First-principles data

Within r2SCAN, Nb incorporated on the Ge site (NbGe) in a-GeO₂ (mean over sites, Fermi level at the valence band's top, against bcc Nb and Ge) (remark: the same calculation in HSE06 failed its lab check; a learned potential made the glass) is found to have a ΔH_f of the defect, charge state +1 of -5.50 eV, a ΔH_f of the defect, charge state 0 of -1.90 eV and a ΔH_f of the defect, charge state -1 of 1.62 eV.
Within r2SCAN, S on O's site in amorphous TiO2 (mean over sites, Fermi level at the valence band's top, against orthorhombic S8 and O2 molecules) (remark: the same calculation in HSE06 failed its lab check; a learned potential made the glass) is found to have a ΔH_f of the defect, charge state +2 of -0.04 eV, a ΔH_f of the defect, charge state +1 of 2.57 eV, a ΔH_f of the defect, charge state 0 of 3.85 eV and a ΔH_f of the defect, charge state -1 of 6.72 eV.
Ca on Zn's site in amorphous InGaZnO4 (mean over sites, Fermi level at the valence band's top, against fcc Ca and hcp Zn) was studied in r2SCAN (remark: the same calculation in HSE06 failed its lab check; a learned potential made the glass), where its ΔH_f of the defect, charge state +1 equals -2.93 eV and its ΔH_f of the defect, charge state 0 equals -2.97 eV.